DFT results

According to r²SCAN+U, rhombohedral ZnCr2SnO6 (No. 146) has a unit cell volume (hexagonal axes, 30 atoms) of 314.7 Å³. According to r2SCAN, orthorhombic AlWCl8 (No. 63) has a unit-cell volume of 1149 Å³, a number of atoms in the cell of 40 and a volume per atom of 28.72 Å³. According to PBEsol, ZrV2Mn (P4/mmm) has a unit cell volume of 57.72 Å³ and a number of formula units Z of 1. At the PBEsol level, orthorhombic Ni5Au (No. 65) shows a unit-cell volume (Z = 2) of 138.2 Å³. According to r2SCAN, Ta3NbP4 (C2) has a unit cell volume of 252.7 Å³, a number of formula units Z of 2 and a volume per atom of 15.80 Å³. At the PET-MAD-S 1.6 (machine-learned potential) level, orthorhombic TiWSi4 (No. 38) shows a cell volume of 165.1 Å³ and a number of atoms in the cell of 12. At the r²SCAN+rVV10 level, tetragonal RbCdBr3 (rubidium cadmium bromide) (No. 140) shows a cell volume (Z = 4) of 635.8 Å³ and a volume per atom of 31.79 Å³. According to r2SCAN, rhombohedral Y2N (No. 166) has a unit cell volume (hexagonal axes, 9 atoms) of 190.4 Å³.